Simulation summary

With r²SCAN+rVV10, we obtain for NiTeO₃ (Pnma, orthorhombic) a net moment per formula unit of 0.00 μB.
With PBEsol, we obtain for CsHBr₂ (P4/mmm, tetragonal) a magnetic moment per formula unit of 0.00 μB.
With r2SCAN, we obtain for Fe2MnGa (P4/mmm) a total magnetic moment per formula unit of 8.15 μB.
With PBE0, we obtain for CsHf₂Sb₃O₁₂ (R3̄c, rhombohedral) a total spin moment of 0.00 μB per formula unit.